## LiRh6P4 [P-6m2]
anisotropic Eliashberg theory in PBEsol results
Tc (aniso. Eliashberg): 0.8 K

## Ba2TlSn4Bi [R-3m]
r2SCAN+rVV10 results
ρ: 7.21 g cm⁻³
E_compound − E_competing phases: 58 meV per atom
cohesive energy (E_coh): 3.41 eV atom⁻¹
N(EF): 0.51 per eV per atom

## MoO3-II [P21/m]
r2SCAN+rVV10 results
ρ: 4.84 g cm⁻³
E_compound − E_competing phases: 24 meV per atom
cohesive energy (E_coh): 5.71 eV atom⁻¹
experiment: MoO3 (molybdite, orthorhombic, Pnma): density 4.692 g/cm³ (294 K); MoO3 (orthorhombic, Pnma): cohesive energy 2136 kJ/mol (atomization energy at 0 K)

## Ti4RuSi2B [Ima2]
the learned potential PET-MAD, at its own relaxed structure and not DFT's results
volume after relaxation with a machine-learning potential only: 13.84 Å^3/atom
formation energy ΔEf predicted by a machine-learned interatomic potential (MLIP) for its own relaxed structure: -0.829 eV atom⁻¹
energy above the convex hull after relaxation with a machine-learned potential alone: 70 meV per atom

## IrCu [Pmmn]
PBE results
N(E) within ~0.2 eV of EF: 1.033 states/eV per atom
Fermi velocity averaged over the Fermi surface: 2.848 10⁵ m/s

## Zr2TiSiO8 [I-4m2]
PBEsol results
calculated lowest direct bandgap: 3.488 eV

## BeMoO4 [C2221]
r²SCAN results
magnetic moment: 0.00 Bohr magnetons per atom

## Hf3SnN [Cmcm]
r²SCAN results
heat of formation: -1.03 eV atom⁻¹